Calculated properties

* Ir₄Sc₃Sn (No. 166): r²SCAN abs(m_spin) on Ir (SOC) 0.22 μB, spin contribution to the total magnetic moment with SOC 0.77 μB per formula unit
* Cd₇MgSi₄ (No. 215): PET-OMAD-S (machine-learned potential) atomic volume 21.4 Å^3/atom
* MoGe2 (Pnma), dilute B solute on Ge's site: r²SCAN (remark: with a chemical potential of -0.14 eV for the replaced atom) heat of solution with respect to the pure elemental solute 0.99 eV
* Ge₈Sr (No. 164), (011̄2) face: r²SCAN valence band maximum below the vacuum level 4.44 eV